crystal & space group & system & functional & remark & result \\
\hline
Sn2Bi & Fmmm & - & r2SCAN+rVV10 & - & VLT (10 nm film) 15 %; hyperbolic bandwidth 0.00 eV; average imaginary part of the interband relative permittivity (800–2500 nm) 78 \\
hexagonal Sm3CuSnS7 & P63 & - & r2SCAN shifted to the HSE06 gap & - & ordinary-ray index of refraction at a wavelength of 589 nm 2.79; refractive index along the c axis at 589 nm 2.72 \\
tetragonal Rh2PdAl3 & P4/mmm & - & PET-OMAD-S (machine-learned potential) & - & wavenumber of the lowest-lying optical phonon at the Brillouin zone centre (negative if imaginary) 95.94 1/cm \\
monoclinic NiFe5O8 & C2/m & - & GW (G0W0 from HSE06) & - & magnitude of the valence-band-edge exchange splitting 1.96 eV; CBM splitting between the two spin channels 0.90 eV; QP weight at the VBM 0.64; QP renormalization factor Z_CBM 0.70 \\
orthorhombic ScZr4Sn & Cmmm & - & DFT-PBEsol & - & K_0 91 GPa \\
tetragonal NbFe4Al3 & P4/mmm & - & DFT-r2SCAN & - & 400–700 nm absorption cross section per volume of a sphere in water in the small-particle limit 11 μm²/μm³; 700–1350 nm absorption cross section per volume of a sphere in water in the small-particle limit 5.8 μm²/μm³ \\
Nb2WMn & Fm-3m & - & DFT-r2SCAN & - & volume per atom 16 Å3/atom \\
rhombohedral ordered ZnTe0.25Se0.75 & R3m & electrons in the conduction band & HSE06 + SOC & - & 900 K Seebeck coefficient when doped to 1e+18 carriers per cubic centimeter -387 uV/K; 900 K Seebeck coefficient when doped to 1e+19 carriers per cubic centimeter -200 uV/K; 900 K Seebeck coefficient when doped to 1e+20 carriers per cubic centimeter -69 uV/K \\
monoclinic Ba2Ni3Fe8Sb2O22 & C2/m & - & r2SCAN+U & - & saturation magnetisation μ_0M_s 0.48 T \\
ScGa7N8 & Cm & N on Ga's site, site 4b at 0.34 0.25 0.17 & r2SCAN with HSE06 band edges & further charges may be stable & ZPL position for electron capture by a center of charge +1 1.71 eV; reorganisation energy λ for electron capture by a centre of charge +1 1.28 eV; average phonon energy for electron capture in charge state +1 38 meV; S (Huang–Rhys, lower bound) for e⁻ capture at q = +1 34.0; classical electron capture barrier ΔE_b (initial charge +1) 0.04 eV \\
MgGa2GeN4 & I-42m & (110) surface & DFT-r2SCAN & from the mean of two faces 0.9 eV apart & surface electron affinity χ from a semilocal functional 3.43 eV; surface ionization potential (semilocal DFT) 6.02 eV \\
rhombohedral Ta2W4Mo & R-3m & +2.4% uniaxial strain along [0001] & PET-OMat-S (machine-learned potential) & - & volume per atom 17 Å3/atom \\
film of monoclinic Al2O3(100) on cubic CdSe(110) & - & - & r2SCAN+rVV10 & - & work of separation 0.23 J m-2; shortest interfacial contact distance 3.05 Å; potential step due to the interface dipole 0.00 eV \\
tetragonal germanium disulfide & I-42d & interstitial H atom & r2SCAN with HSE06 band edges & - & (+1/-1) charge transition level above the VBM 2.23 eV; (+1/-1) charge transition level below the CBM 1.47 eV \\
ZrNi2Zn & P63/mmc & - & DFT-r2SCAN & - & electric field gradient V_zz at Zr -4.64 ×10²¹ V/m²; (V_xx − V_yy)/V_zz at the Zr site 0.00; absolute value of the nuclear quadrupole coupling constant of zirconium 19.8 MHz; highest ν_NQR(Zr) 5.93 MHz; electric field gradient V_zz at Ni -3.61 ×10²¹ V/m²; (V_xx − V_yy)/V_zz at the Ni site 0.00 \\
Sr6Cr2RuO12 & P-1 & - & r2SCAN+U & - & electric field gradient V_zz at Cr -3.42 ×10²¹ V/m²; (V_xx − V_yy)/V_zz at the Cr site 0.48; absolute value of the nuclear quadrupole coupling constant of chromium 12.4 MHz; highest ν_NQR(Cr) 6.43 MHz; electric field gradient V_zz at Ru -1.22 ×10²¹ V/m²; (V_xx − V_yy)/V_zz at the Ru site 0.68 \\
orthorhombic Rb3GaPb4 & Pmmn & - & DFT-r2SCAN & - & DOS at the Fermi level (SOC included) 0.34 per eV per atom \\
orthorhombic Na2AuSb & Cmcm & - & r2SCAN+rVV10 & - & absolute value of the nuclear quadrupole coupling constant of antimony 185 MHz; highest ν_NQR(Sb) 54.6 MHz \\
monoclinic Zn3Ni2Mn4O12 & C2/c & - & DFT-HSE06 & - & computed min. direct gap 1.91 eV \\
tetragonal BeAl2SiN4(101) surface & I-42m & outermost layer a half layer of Be, subsurface N, from the bulk band edges & DFT-HSE06 & - & E_vac − E_VBM 7.0 eV \\
GaCrSe3 & Cmc21 & - & r2SCAN+rVV10 & - & rms displacement of Ga along the a axis at 298 K 0.094 Å; √⟨u_b²⟩ of Ga at 298 K 0.118 Å; 298 K rms displacement ⟨u_c²⟩^(1/2) of gallium atoms 0.089 Å; rms displacement of Cr along the a axis at 298 K 0.082 Å; √⟨u_b²⟩ of Cr at 298 K 0.092 Å; 298 K rms displacement ⟨u_c²⟩^(1/2) of chromium atoms 0.083 Å \\
triclinic PbCdGe2Cl8 & P-1 & - & r2SCAN+rVV10 & - & barycentre of the filled part of the Ge 4s band referenced to the valence band edge E_v -5.34 eV; n(Ge 4p) per atom summed over filled states 1.5; n(Cl 3p) per atom summed over filled states 5.5; barycentre of the filled part of the Cl 3p band referenced to the valence band edge E_v -2.31 eV \\
monoclinic AgHg12Cd11O24(010) surface & C2/m & - & DFT-r2SCAN & - & specific surface energy 0.8 J m-2 \\
IrNi2AgO6 & R3 & - & SevenNet-0 (machine-learned potential) & - & K_0 105 GPa \\